First-principles data

Q: What does r2SCAN + SOC give for electrons as charge carriers in monoclinic Pt2SeS3 (C2/m) (remark: The undoped crystal's own electrons and holes change the coefficient by 10 μV/K or more up to 10¹⁸ per cm³ at 900 K, and the second set's often at heavier doping and lower temperature too. Those values hang on the gap, and on giving electrons and holes the same relaxation time. r2SCAN usually makes a gap too narrow. HSE06 gives these bands a gap of 1.45 eV)?
A: The Seebeck coefficient at 600 K and a carrier concentration of 1e+18 cm⁻³ is -676 uV/K, the Seebeck coefficient at 600 K and a carrier concentration of 1e+19 cm⁻³ is -479 uV/K, the Seebeck coefficient at 600 K and a carrier concentration of 1e+20 cm⁻³ is -286 uV/K and the Seebeck coefficient at 600 K and a carrier concentration of 1e+21 cm⁻³ is -117 uV/K.

Task: estimate the r2SCAN + SOC result for p-type conduction in triclinic HfTiO4 (P-1).
Answer: Seebeck coefficient at 600 K and a carrier concentration of 1e+18 cm⁻³ 798 uV/K, Seebeck coefficient at 600 K and a carrier concentration of 1e+19 cm⁻³ 600 uV/K, Seebeck coefficient at 600 K and a carrier concentration of 1e+20 cm⁻³ 403 uV/K and Seebeck coefficient at 600 K and a carrier concentration of 1e+21 cm⁻³ 220 uV/K

Q: What does r2SCAN + SOC give for p-type conduction in tetragonal Na2U2SiO8F2 (I4_1/amd)?
A: The Seebeck coefficient at 600 K and a carrier concentration of 1e+18 cm⁻³ is 664 uV/K, the Seebeck coefficient at 600 K and a carrier concentration of 1e+19 cm⁻³ is 466 uV/K, the Seebeck coefficient at 600 K and a carrier concentration of 1e+20 cm⁻³ is 271 uV/K and the Seebeck coefficient at 600 K and a carrier concentration of 1e+21 cm⁻³ is 98 uV/K.

Task: estimate the r2SCAN + SOC result for electrons as charge carriers in trigonal Mg2Al2S5 (P-3m1).
Answer: Seebeck coefficient at 600 K and a carrier concentration of 1e+18 cm⁻³ -652 uV/K, Seebeck coefficient at 600 K and a carrier concentration of 1e+19 cm⁻³ -454 uV/K, Seebeck coefficient at 600 K and a carrier concentration of 1e+20 cm⁻³ -261 uV/K and Seebeck coefficient at 600 K and a carrier concentration of 1e+21 cm⁻³ -91 uV/K

Task: estimate the r2SCAN + SOC result for electrons as charge carriers in monoclinic Bi2Sn4Se7 (C2/m) (remark: The undoped crystal's own electrons and holes change the coefficient by 10 μV/K or more up to 10²⁰ per cm³ at 300 K, up to 10²⁰ at 600 K and up to 10²¹ at 900 K, and the second set's often at heavier doping and lower temperature too. Those values hang on the overlap, and on giving electrons and holes the same relaxation time. r2SCAN can close a real gap. HSE06 gives these bands no gap).
Answer: Seebeck coefficient at 600 K and a carrier concentration of 1e+18 cm⁻³ -49 uV/K, Seebeck coefficient at 600 K and a carrier concentration of 1e+19 cm⁻³ -52 uV/K, Seebeck coefficient at 600 K and a carrier concentration of 1e+20 cm⁻³ -74 uV/K and Seebeck coefficient at 600 K and a carrier concentration of 1e+21 cm⁻³ -40 uV/K

Task: estimate the HSE06 + SOC result for electrons as charge carriers in rhombohedral YAg3S3 (R-3).
Answer: Seebeck coefficient at 600 K and a carrier concentration of 1e+18 cm⁻³ -491 uV/K, Seebeck coefficient at 600 K and a carrier concentration of 1e+19 cm⁻³ -300 uV/K, Seebeck coefficient at 600 K and a carrier concentration of 1e+20 cm⁻³ -156 uV/K and Seebeck coefficient at 600 K and a carrier concentration of 1e+21 cm⁻³ -99 uV/K

Q: What does r2SCAN + SOC give for p-type conduction in rhombohedral Sr2NCl (R-3m) (remark: The holes are so heavy that they may hop rather than move in bands, which the calculation assumes)?
A: The Seebeck coefficient at 600 K and a carrier concentration of 1e+18 cm⁻³ is 943 uV/K, the Seebeck coefficient at 600 K and a carrier concentration of 1e+19 cm⁻³ is 745 uV/K, the Seebeck coefficient at 600 K and a carrier concentration of 1e+20 cm⁻³ is 547 uV/K and the Seebeck coefficient at 600 K and a carrier concentration of 1e+21 cm⁻³ is 350 uV/K.

Task: estimate the r2SCAN + SOC result for electrons as charge carriers in ε-Ag2V4O11 (remark: The undoped crystal's own electrons and holes change the coefficient by 10 μV/K or more up to 10¹⁸ per cm³ at 600 K and up to 10¹⁹ at 900 K, and the second set's often at heavier doping and lower temperature too. Those values hang on the gap, and on giving electrons and holes the same relaxation time. r2SCAN usually makes a gap too narrow. HSE06 gives these bands a gap of 1.87 eV).
Answer: Seebeck coefficient at 600 K and a carrier concentration of 1e+18 cm⁻³ -621 uV/K, Seebeck coefficient at 600 K and a carrier concentration of 1e+19 cm⁻³ -499 uV/K, Seebeck coefficient at 600 K and a carrier concentration of 1e+20 cm⁻³ -302 uV/K and Seebeck coefficient at 600 K and a carrier concentration of 1e+21 cm⁻³ -102 uV/K